ScSi contact on Si(001); r²SCAN; interface energy: 1.07 J/m²